DFT results

| Formula | Symmetry | Theory | Mean Bader basin volume V_Bader of Bi [Å^3] | Mean Bader basin volume V_Bader of Cr [Å^3] | Mean Bader basin volume V_Bader of Ti [Å^3] | Mean Bader basin volume V_Bader of O [Å^3] |
|---|---|---|---|---|---|---|
| tetragonal BiCrTiO6 | P42nm, No. 102 | r2SCAN+U | 12.5 | 7.7 | 6.9 | 12.5 |